Simulation summary

## Hf₂(CN₂)N₂ (space group P3̄m1, No. 164)
G0W0 from r2SCAN results
electrons' onset of fast impact ionisation by G0W0: 7.2 eV
calculated band gap by G0W0, as the ionisation rates use it: 3.76 eV
lifetime of electrons 15 eV above the conduction bottom by G0W0: 0.74 fs